First-principles data

## TaNi (space group Pmma)
DFT (PBEsol) results
volume of the unit cell (4 atoms): 55.46 Å³
volume per atom: 13.86 Å³

## Au6MnTi (space group C2/m)
DFT (r2SCAN) results
volume of the unit cell (Z = 2): 271.5 Å³
volume per atom: 16.97 Å³

## H6K2Sn (space group Fm-3m)
mBEEF results
volume of the unit cell: 589.5 Å³
number of atoms in the cell: 36
volume per atom: 16.38 Å³

## Ba2AgO2F2 (space group I4/mmm)
DFT (r2SCAN) results
volume of the unit cell (Z = 2): 251.7 Å³

## Au2Br7Cs3 (space group I4/mmm)
r2SCAN+rVV10 results
volume of the unit cell: 812.9 Å³
number of formula units Z: 2
volume per atom: 33.87 Å³

## Ca5GeP2 (space group C2)
DFT (r2SCAN) results
volume of the unit cell (Z = 4): 854.7 Å³

## Ba2C3Cs2O9 (space group I213)
r2SCAN+rVV10 results
volume of the unit cell (Z = 4): 1086 Å³

## Co2CuMnN (space group P4/mmm)
r2SCAN+rVV10 results
volume of the unit cell (5 atoms): 53.47 Å³

## CoTa (space group P4/mmm)
DFT (r2SCAN) results
remark: not the ground state
volume of the unit cell: 29.00 Å³
number of atoms in the cell: 2
volume per atom: 14.50 Å³

## GaH4Li (space group P-43m)
r2SCAN+rVV10 results
volume of the unit cell: 65.34 Å³
number of formula units Z: 1
volume per atom: 10.89 Å³

## AlInSr (space group Pnma)
DFT (r2SCAN) results
volume of the unit cell: 328.2 Å³
number of atoms in the cell: 12

## hexagonal Li2O2
r2SCAN+U+rVV10 results
volume of the unit cell (8 atoms): 62.96 Å³

## Ga7NaSr2 (space group C222)
DFT (r2SCAN) results
volume of the unit cell: 440.4 Å³
number of atoms in the cell: 20
volume per atom: 22.02 Å³

## ordered Rb0.5K0.5Cl (space group Fm-3m)
PET-MAD-S 1.6 (machine-learned potential) results
volume of the unit cell: 458.6 Å³
number of atoms in the cell: 16

## GeTiZr (space group P-62m)
PET-MAD-S 1.6 (machine-learned potential) results
volume of the unit cell (Z = 3): 164.9 Å³

## C2MoTa (space group P-3m1)
PET-OMAD-S (machine-learned potential) results
volume of the unit cell: 43.14 Å³
number of atoms in the cell: 4

## B4MoY (space group Pbam)
DFT (r2SCAN) results
volume of the unit cell (24 atoms): 253.9 Å³

## CaGa4O7 (space group C2/c)
DFT (PBE) results
volume of the unit cell: 675.6 Å³
number of atoms in the cell: 48
volume per atom: 14.07 Å³

## BiGeInTe4 (space group I-4m2)
PET-OMAD-S (machine-learned potential) results
volume of the unit cell (Z = 2): 429.4 Å³

## BaCl3Li (space group P4/mbm)
hybrid DFT (HSE06) results
volume of the unit cell (10 atoms): 239.1 Å³

## LiNO3 (space group R3m)
DFT (PBEsol) results
volume of the unit cell (hexagonal axes, 15 atoms): 166.3 Å³

## wurtzite AlP (space group P63mc)
DFT-LDA results
volume of the unit cell: 80.36 Å³
number of atoms in the cell: 4
volume per atom: 20.09 Å³

## CoPt2W (space group Cmcm)
DFT (PBEsol) results
volume of the unit cell: 221.6 Å³
number of atoms in the cell: 16

## zinc-blende GaSb
r2SCAN+D4 results
volume of the unit cell (Z = 4): 227.8 Å³

## alpha-PbO2-type SnO2 (space group Pbcn)
PET-MAD-S 1.6 (machine-learned potential) results
volume of the unit cell (12 atoms): 142.5 Å³
volume per atom: 11.87 Å³

## Ge4Nb3Sc2 (space group Pnma)
DFT (r2SCAN) results
volume of the unit cell: 635.0 Å³
number of atoms in the cell: 36

## Al5GeSe4 (space group P-3m1)
DFT (r2SCAN) results
volume of the unit cell: 507.8 Å³
number of atoms in the cell: 20

## Au2Cl3F (space group C2)
HSE06+D3(BJ) results
volume of the unit cell (Z = 2): 268.9 Å³

## MgCoMnF6 (space group P42nm)
r2SCAN+U results
volume of the unit cell: 214.2 Å³
number of atoms in the cell: 18

## AuCu2 (space group P-3m1)
PET-OMat-S (machine-learned potential) results
volume of the unit cell (3 atoms): 42.67 Å³

## Zn6Se5S (space group P31m)
DFT (r2SCAN) results
volume of the unit cell: 266.4 Å³
number of formula units Z: 1

## O2Zr (space group Fm-3m)
AM05 results
volume of the unit cell (Z = 4): 130.1 Å³